{"compound": "KInSe", "space_group": "Cmcm, No. 63", "system": "same cell size and shape as KAuSe", "method": "HSE12s", "lowest ω_opt(Γ) (< 0 if imaginary) [cm^-1]": -82.21}
{"compound": "Nb2W2TiC5", "space_group": "P3m1, No. 156", "method": "PET-OMat-S (machine-learned potential)", "lowest ω_opt(Γ) (< 0 if imaginary) [cm^-1]": 64.66}
{"compound": "Hf2NbMn3", "space_group": "R-3m, No. 166", "method": "PBEsol", "lowest ω_opt(Γ) (< 0 if imaginary) [cm^-1]": 110.3}
{"compound": "ZrSn2Se4Te2", "space_group": "P3m1, No. 156", "system": "(0001) in-plane biaxial strain of +1.5%, no out-of-plane cell relaxation", "method": "rVV10", "lowest ω_opt(Γ) (< 0 if imaginary) [cm^-1]": 13.92}
{"compound": "BaLa2Se3", "space_group": "P-3m1, No. 164", "system": "[11-20], [0001] shear strain component = +2.4%", "method": "PBEsol", "lowest ω_opt(Γ) (< 0 if imaginary) [cm^-1]": 71.83}
{"compound": "InAlP2", "space_group": "P-4m2, No. 115", "method": "BLYP", "lowest ω_opt(Γ) (< 0 if imaginary) [cm^-1]": 62.50}
{"compound": "Ti6PtTe2", "space_group": "P-62m, No. 189", "method": "PET-OMat-S (machine-learned potential)", "lowest ω_opt(Γ) (< 0 if imaginary) [cm^-1]": 75.62}
{"compound": "CuAlSnSe4", "space_group": "I-4", "system": "+2% biaxial strain in the (001) plane, other dimensions held", "method": "PBEsol", "lowest ω_opt(Γ) (< 0 if imaginary) [cm^-1]": 63.76}
{"compound": "Rb3NbSe4", "space_group": "I-43m, No. 217", "method": "PET-OMat-S (machine-learned potential)", "lowest ω_opt(Γ) (< 0 if imaginary) [cm^-1]": 34.74}
{"compound": "Zr2NbSb", "space_group": "Ama2", "method": "PBEsol", "lowest ω_opt(Γ) (< 0 if imaginary) [cm^-1]": 71.55}
{"compound": "In2GaAsBi2", "space_group": "I-4m2, No. 119", "method": "LDA", "lowest ω_opt(Γ) (< 0 if imaginary) [cm^-1]": 27.86}
{"compound": "LuWO4", "space_group": "Cmmm", "method": "r2SCAN", "lowest ω_opt(Γ) (< 0 if imaginary) [cm^-1]": 52.96}
{"compound": "LaAlSn2", "space_group": "P-3m1", "method": "HSE06", "lowest ω_opt(Γ) (< 0 if imaginary) [cm^-1]": 55.05}
{"compound": "La2TaNbSe8", "space_group": "C2, No. 5", "method": "r2SCAN", "lowest ω_opt(Γ) (< 0 if imaginary) [cm^-1]": 48.81}
{"compound": "Zr3Te2Se", "space_group": "R32, No. 155", "method": "PBEsol", "lowest ω_opt(Γ) (< 0 if imaginary) [cm^-1]": 112.5}
{"compound": "Al4BAs4Sb", "space_group": "R3m, No. 160", "method": "PET-MAD-S 1.6 (machine-learned potential)", "lowest ω_opt(Γ) (< 0 if imaginary) [cm^-1]": 46.22}